Calculated properties

Within r2SCAN, trigonal Ba₂MnZnO₂SeS [P3m1] (spins ferromagnetic) is found to have an E_f of -2.05 eV atom⁻¹.